| compound | symmetry | case | theory | remark | net magnetic moment [μB/atom] | expt. |
|---|---|---|---|---|---|---|
| Gd<sub>5</sub>Pd<sub>2</sub>O<sub>12</sub> | C2/m | - | DFT (r2SCAN) | - | 1.79 | - |
| NbSI<sub>2</sub> | P1 | - | r²SCAN+rVV10 | - | 0.00 | - |
| FeCo3Al2 | P4/mmm | - | DFT (r2SCAN) | - | 0.87 | - |
| Sc<sub>7</sub>Si<sub>3</sub> | Pnma | - | DFT (r2SCAN) | the magnetic order is undecided | 0.02 | - |
| Ce<sub>2</sub>Rh<sub>2</sub>Ga | C2/c | - | DFT (r2SCAN) | - | 0.34 | - |
| rocksalt germanium selenide | Fm-3m | - | HSEsol | - | 0.00 | - |
| CsNaMoCl<sub>6</sub> | P312 | -2.4% biaxial strain parallel to (0001) | r²SCAN+rVV10 | - | 0.22 | - |
| MnCrB<sub>4</sub> | P6/mmm | SL with (m, n) = (2, 2) | DFT-PBEsol | - | 0.40 | - |
| SrCaZn | Pnma | - | DFT (r2SCAN) | - | 0.00 | - |
| Sc2Co5Zn5 | Pmmm | - | DFT (r2SCAN) | - | 0.55 | - |
| monoclinic ReNb3Se8 | Cm | - | r²SCAN+D3(BJ) | doubtful | 0.13 | - |
| Ni<sub>2</sub>IrPt<sub>2</sub> | R-3m | - | DFT (r2SCAN) | - | 0.61 | - |
| Ni(NO<sub>3</sub>)<sub>2</sub> (nickel nitrate) | Pa-3 | - | r²SCAN+U | - | 0.22 | - |
| MgBe<sub>2</sub>O<sub>3</sub> | Cmc2<sub>1</sub> | - | DFT (r2SCAN) | - | 0.00 | - |
| BaCa<sub>11</sub> | P6/mmm | - | DFT (r2SCAN) | - | 0.00 | - |
| KBaHgS<sub>2</sub>F | Pmmn | - | r²SCAN+rVV10 | - | 0.00 | - |
| ScTiAl<sub>2</sub> | P4/mmm | - | DFT (r2SCAN) | - | 0.00 | - |
| BaTe<sub>3</sub> (barium tritelluride) | P-42<sub>1</sub>m | - | DFT (r2SCAN) | - | 0.00 | - |
| RbPuVS<sub>4</sub> | P2<sub>1</sub>/m | - | r²SCAN+rVV10 | - | 0.86 | - |
| Sc<sub>2</sub>InN<sub>2</sub> | R3m | - | DFT (r2SCAN) | - | 0.00 | - |
| NpSe<sub>2</sub>Br<sub>2</sub> | C2/m | - | r²SCAN+rVV10 | - | 0.00 | - |
| CaMn<sub>5</sub>P<sub>3</sub> | Cmcm | - | DFT (r2SCAN) | - | 0.34 | - |
| BaCaCrF7 | P2/c | - | r²SCAN+U | - | 0.30 | - |
| Y<sub>12</sub>Fe<sub>6</sub>Ge | Im-3 | - | DFT (r2SCAN) | - | 0.47 | - |
| L12 Pt3Ni | Pm-3m | - | hybrid DFT (HSE06) | doubtful | 0.67 | - |
| Sb3AsTe6 | P21/m | - | r²SCAN+rVV10 | - | 0.00 | - |
| Ti2Co2Pd | P4/mbm | - | DFT (r2SCAN) | - | 0.00 | - |
| Tl2OsBr4F2 | C2/m | - | r²SCAN+rVV10 | - | 0.00 | - |
| Hg<sub>2</sub>TeF<sub>5</sub> | Cm | - | DFT (LDA) | - | 0.00 | - |
| K<sub>2</sub>Sr<sub>2</sub>Mg<sub>5</sub>TiSb<sub>8</sub>O<sub>30</sub> | P3 | - | DFT (r2SCAN) | - | 0.00 | - |
| Fe<sub>3</sub>Si (triiron silicide) | Fm-3m | -4.5% strain applied along the [111] axis | MN15-L | - | 1.73 | unstrained Fe3Si (D0_3 (AlFe3 type), Fm-3m): saturation moment per atom = 1.21 μB (6.5 K) |
| Cs<sub>2</sub>KCuF<sub>6</sub> | Fm-3m | -1.6% biaxial strain parallel to (111) | DFT (r2SCAN) | - | 0.20 | - |